Simulation summary

## CaIn2O4 (calcium indate) (Pnma, no. 62)
r2SCAN meta-GGA results
F_vib(50 K): 57 meV/atom
F_vib(100 K): 56 meV/atom
F_vib(200 K): 46 meV/atom
F_vib(298 K): 28 meV/atom
F_vib(600 K): -65 meV/atom
F_vib(1000 K): -245 meV/atom

## AlScN2 (Pmc21, no. 26)
r2SCAN meta-GGA results
F_vib(50 K): 83 meV/atom
F_vib(100 K): 83 meV/atom
F_vib(200 K): 78 meV/atom
F_vib(298 K): 67 meV/atom
F_vib(600 K): 2 meV/atom
F_vib(1000 K): -139 meV/atom

## cubic chromium nitride
r2SCAN meta-GGA results
F_vib(50 K): 75 meV/atom
F_vib(100 K): 75 meV/atom
F_vib(200 K): 70 meV/atom
F_vib(298 K): 59 meV/atom
F_vib(600 K): -11 meV/atom
F_vib(1000 K): -157 meV/atom

## BaCu4TiO17P4 (P4212, no. 90)
r2SCAN meta-GGA results
F_vib(50 K): 86 meV/atom
F_vib(100 K): 84 meV/atom
F_vib(200 K): 76 meV/atom
F_vib(298 K): 61 meV/atom
F_vib(600 K): -17 meV/atom
F_vib(1000 K): -173 meV/atom

## CeVO3 (cerium(III) vanadium(III) oxide) (P21/c, no. 14)
r2SCAN+U results
F_vib(50 K): 61 meV/atom
F_vib(100 K): 59 meV/atom
F_vib(200 K): 50 meV/atom
F_vib(298 K): 32 meV/atom
F_vib(600 K): -58 meV/atom
F_vib(1000 K): -233 meV/atom

## Tc5Si3 (I4/mcm, no. 140)
r2SCAN meta-GGA results
F_vib(50 K): 43 meV/atom
F_vib(100 K): 40 meV/atom
F_vib(200 K): 27 meV/atom
F_vib(298 K): 3 meV/atom
F_vib(600 K): -109 meV/atom
F_vib(1000 K): -317 meV/atom

## Sm2BaS4 (Pnma, no. 62)
r2SCAN+rVV10 results
F_vib(50 K): 31 meV/atom
F_vib(100 K): 27 meV/atom
F_vib(200 K): 7 meV/atom
F_vib(298 K): -23 meV/atom
F_vib(600 K): -159 meV/atom
F_vib(1000 K): -399 meV/atom

## FeCsI3 (C2/c, no. 15)
r2SCAN+U+rVV10 results
F_vib(50 K): 11 meV/atom
F_vib(100 K): 0.0 meV/atom
F_vib(200 K): -37 meV/atom
F_vib(298 K): -87 meV/atom
F_vib(600 K): -285 meV/atom
F_vib(1000 K): -607 meV/atom

## CdMg3O4 (Pmn21, no. 31)
r2SCAN meta-GGA results
F_vib(50 K): 68 meV/atom
F_vib(100 K): 67 meV/atom
F_vib(200 K): 59 meV/atom
F_vib(298 K): 44 meV/atom
F_vib(600 K): -38 meV/atom
F_vib(1000 K): -201 meV/atom

## Al2Cu2SeS3 (C2, no. 5)
r2SCAN meta-GGA results
F_vib(50 K): 43 meV/atom
F_vib(100 K): 40 meV/atom
F_vib(200 K): 25 meV/atom
F_vib(298 K): 0.0 meV/atom
F_vib(600 K): -116 meV/atom
F_vib(1000 K): -328 meV/atom

## InGaN2 (Pmc21)
r2SCAN meta-GGA results
F_vib(50 K): 69 meV/atom
F_vib(100 K): 68 meV/atom
F_vib(200 K): 58 meV/atom
F_vib(298 K): 42 meV/atom
F_vib(600 K): -43 meV/atom
F_vib(1000 K): -211 meV/atom

## Hf(SeO3)2 (hafnium selenite) (P21/c, no. 14)
r2SCAN meta-GGA results
F_vib(50 K): 67 meV/atom
F_vib(100 K): 64 meV/atom
F_vib(200 K): 51 meV/atom
F_vib(298 K): 31 meV/atom
F_vib(600 K): -68 meV/atom
F_vib(1000 K): -253 meV/atom

## LiTlO2 (I41/amd)
r2SCAN meta-GGA results
F_vib(50 K): 43 meV/atom
F_vib(100 K): 39 meV/atom
F_vib(200 K): 23 meV/atom
F_vib(600 K): -124 meV/atom
F_vib(1000 K): -342 meV/atom

## Na2Zn(SeO4)2·2H2O (P-1)
r2SCAN meta-GGA results
F_vib(50 K): 120 meV/atom
F_vib(100 K): 119 meV/atom
F_vib(200 K): 109 meV/atom
F_vib(298 K): 93 meV/atom
F_vib(600 K): 14 meV/atom
F_vib(1000 K): -140 meV/atom

## KBiP2S6 (P21)
r2SCAN meta-GGA results
F_vib(50 K): 43 meV/atom
F_vib(100 K): 39 meV/atom
F_vib(200 K): 20 meV/atom
F_vib(298 K): -8 meV/atom
F_vib(600 K): -133 meV/atom
F_vib(1000 K): -358 meV/atom

## ScGaAl2O6 (C2/c)
r2SCAN meta-GGA results
F_vib(50 K): 81 meV/atom
F_vib(100 K): 81 meV/atom
F_vib(200 K): 75 meV/atom
F_vib(298 K): 63 meV/atom
F_vib(600 K): -6 meV/atom
F_vib(1000 K): -151 meV/atom

## Mg6Ni16As7 (Fm-3m)
r2SCAN meta-GGA results
F_vib(50 K): 34 meV/atom
F_vib(100 K): 31 meV/atom
F_vib(200 K): 15 meV/atom
F_vib(298 K): -12 meV/atom
F_vib(600 K): -138 meV/atom
F_vib(1000 K): -363 meV/atom

## stannite Cu2MnSnS4 (I-42m)
r2SCAN meta-GGA results
F_vib(50 K): 35 meV/atom
F_vib(100 K): 31 meV/atom
F_vib(200 K): 13 meV/atom
F_vib(298 K): -16 meV/atom
F_vib(600 K): -145 meV/atom
F_vib(1000 K): -376 meV/atom

## NiErSi3 (Cmmm, no. 65)
r2SCAN meta-GGA results
F_vib(50 K): 46 meV/atom
F_vib(100 K): 43 meV/atom
F_vib(200 K): 31 meV/atom
F_vib(298 K): 8 meV/atom
F_vib(600 K): -100 meV/atom
F_vib(1000 K): -302 meV/atom

## Heusler VCo2Si
r2SCAN meta-GGA results
F_vib(50 K): 45 meV/atom
F_vib(100 K): 44 meV/atom
F_vib(200 K): 34 meV/atom
F_vib(298 K): 14 meV/atom
F_vib(600 K): -88 meV/atom
F_vib(1000 K): -282 meV/atom

## KAuF4 (potassium tetrafluoroaurate) (I4/mcm, no. 140)
r2SCAN meta-GGA results
F_vib(50 K): 45 meV/atom
F_vib(100 K): 40 meV/atom
F_vib(200 K): 22 meV/atom
F_vib(298 K): -6 meV/atom
F_vib(600 K): -131 meV/atom
F_vib(1000 K): -355 meV/atom

## Li2CuW2O8 (P-1)
r2SCAN meta-GGA results
F_vib(50 K): 73 meV/atom
F_vib(100 K): 71 meV/atom
F_vib(200 K): 63 meV/atom
F_vib(298 K): 48 meV/atom
F_vib(600 K): -34 meV/atom
F_vib(1000 K): -196 meV/atom

## C16H12MnN8 (C2/c, no. 15)
r2SCAN+rVV10 results
F_vib(50 K): 194 meV/atom
F_vib(100 K): 192 meV/atom
F_vib(200 K): 185 meV/atom
F_vib(298 K): 175 meV/atom
F_vib(600 K): 121 meV/atom
F_vib(1000 K): 12 meV/atom

## MnCo2Se4 (Fd-3m, no. 227)
r2SCAN meta-GGA results
F_vib(50 K): 35 meV/atom
F_vib(100 K): 33 meV/atom
F_vib(200 K): 17 meV/atom
F_vib(298 K): -9 meV/atom
F_vib(600 K): -132 meV/atom
F_vib(1000 K): -353 meV/atom